With r²SCAN+rVV10 with HSE06 band edges, we obtain for Br at the Se position in InSe₃ (#1) (1a position with (x, y, z) = (0.56, 0.9, 0.86)) a ZPL energy for hole capture by the -1 charge state of 0.78 eV, a relaxation energy for hole capture in charge state -1 of 0.41 eV, a ⟨ħω⟩ (h⁺ capture, initial q = -1) of 10 meV, a lower bound on the Huang–Rhys factor S for hole capture in charge state -1 of 38.9, a classical activation barrier to radiationless hole capture at a centre of charge -1 of 0.09 eV and an Eem (radiative h⁺ capture, initial charge -1) of 0.38 eV. With r²SCAN with HSE06 band edges, we obtain for K at the Ba position in barium aluminum borate difluoride (#190) (remark: further charges may be stable) a zero-phonon line energy E_ZPL for capture of an electron by the defect with charge 0 of 6.57 eV, a Franck-Condon shift dFC for capture of an electron by a center of charge 0 of 1.60 eV, an average phonon energy for electron capture in charge state 0 of 91 meV, a S (Huang–Rhys, lower bound) for e⁻ capture at q = 0 of 17.6, a classical NMP barrier (e⁻ capture, initial charge state 0) of 3.86 eV and an emission maximum assuming radiative electron capture by a center of charge 0 of 4.97 eV. Calculations on a missing Sr atom in Sr₄SbAsO (#107) (4b position, fractional coordinates 0, 0.5, 0.16) with r²SCAN+rVV10 with HSE06 band edges (remark: further charges may be stable) yield a zero-phonon line energy E_ZPL for capture of an electron by the defect with charge -1 of 1.35 eV, a Franck-Condon shift dFC for capture of an electron by a center of charge -1 of 0.33 eV, an average phonon energy for electron capture in charge state -1 of 23 meV, a S (Huang–Rhys, lower bound) for e⁻ capture at q = -1 of 14.1, a classical NMP barrier (e⁻ capture, initial charge state -1) of 0.80 eV and an emission maximum assuming radiative electron capture by a center of charge -1 of 1.02 eV. With r²SCAN with HSE06 band edges, we obtain for N at the O position in zinc selenite (#62) (Wyckoff 8d, x = 0.19, y = 0.08, z = 0.37) a zero-phonon line energy E_ZPL for capture of an electron by the defect with charge 0 of 3.46 eV, a Franck-Condon shift dFC for capture of an electron by a center of charge 0 of 1.07 eV, an average phonon energy for electron capture in charge state 0 of 54 meV, a S (Huang–Rhys, lower bound) for e⁻ capture at q = 0 of 19.9, a classical NMP barrier (e⁻ capture, initial charge state 0) of 1.32 eV and an emission maximum assuming radiative electron capture by a center of charge 0 of 2.38 eV.